Simulation summary

Formula & Space group & Functional & Calculated band gap [eV] \\
\hline
CrSrF₆ & Fm3̄m & HSE06 & 3.24 \\